Calculated properties

| Compound | Space group | Theory | Result |
|---|---|---|---|
| trigonal Sc4Sn2CN | P-3m1, trigonal | r2SCAN | g(EF) 0.40 per eV per atom |
| tetragonal HoAsO4 | I4_1/amd, tetragonal | r2SCAN+rVV10 | B0 154 GPa |
| tetragonal YGaSiGe | P4/mmm, tetragonal | PBEsol | volume per atom 18.4 Å^3/atom |
| W3Ta | Pm-3n | revTPSS | formation energy from the elements 0.13 eV per atom |
| orthorhombic TbPt2Si | Pnma, orthorhombic | r2SCAN | C_abs/V of a small sphere in water (400–700 nm) 14 μm²/μm³; C_abs/V of a small sphere in water (700–1350 nm) 5.0 μm²/μm³ |
| tetragonal TiMn2B2 | I4/mmm, tetragonal | r2SCAN | worst-axis ρ0λ 16.6 ×10⁻¹⁶ Ω m² |
| AgZn6Ga | R-3 | r2SCAN | Ga 4p orbital occupancy per atom 3.4; normalized first moment of the occupied Ga 4p projected density of states about EF -4.15 eV |
| cubic V6MnAl | Pm-3, cubic | r2SCAN | free-carrier plasma frequency 2.32 eV; Fermi-surface rms average of vF 2.44 ×10⁵ m/s; ρ0λ product 24.4 ×10⁻¹⁶ Ω m²; spin polarization of the current -59 % |